First-principles data

[DFT (r2SCAN)] CaMgGe2 (space group Pnma, no. 62): Mg quadrupolar coupling magnitude = 3.13 MHz, highest Mg NQR frequency = 0.865 MHz
[DFT (r2SCAN)] Hf4Ir7Si6 (space group Im-3m, no. 229): Im ε_inter at ħω = 0.5 eV = 0.15, Im ε_inter at ħω = 0.75 eV = 0.22, Im ε_inter at ħω = 1 eV = 0.90, Im ε_inter at ħω = 1.25 eV = 2.8, Im ε_inter at ħω = 1.5 eV = 11, Im ε_inter at ħω = 2 eV = 13